DFT results

With r2SCAN, we obtain for a (10-10)-oriented surface of LaPdCu (P-6m2) (La-terminated, with Pd beneath) an electron work function of 2.61 eV.
Calculations on a (110)-oriented surface of Ir4Rh (I4/m) (12.8 Å thick film) with r2SCAN yield an electron work function of 5.06 eV.
With optB88-vdW, we obtain for the (110) surface of LiBa2RuO6 (Fm-3m) (8.5 Å film) an electron work function of 4.79 eV.
With HSE06, we obtain for a (10-10)-oriented surface of ScRu3Sn2 (P-3m1) (11.7 Å thick film) an electron work function of 3.89 eV.
Calculations on a (332)-oriented surface of Th2Tl (I4/mcm) with r2SCAN yield an electron work function of 3.52 eV.
With BEEF-vdW, we obtain for a (100)-oriented surface of Zr2MoN3 (C2/m) (5.7 Å thick film) an electron work function of 3.59 eV.
With r2SCAN, we obtain for a (100)-oriented surface of Ta3S5 (P1) (S-terminated, with S, Ta and S beneath) an electron work function of 4.99 eV.
With r2SCAN, we obtain for a (101)-oriented surface of Zr8Sn (I4/mmm) (terminated by 3 Zr, with 3 Zr beneath) an electron work function of 3.43 eV.